Calculated properties

Formula  Space group  Method  C_v(50 K) [J/(mol K)]  C_v(100 K) [J/(mol K)]  C_v(200 K) [J/(mol K)]  C_v(298 K) [J/(mol K)]  C_v(600 K) [J/(mol K)]  C_v(1000 K) [J/(mol K)]
PtCuSr₃O₆  No. 15  DFT (r2SCAN)  43  109  188  226  260  270
Sr4MnTiO8  Cmmm  r2SCAN+U  42  126  232  283  329  342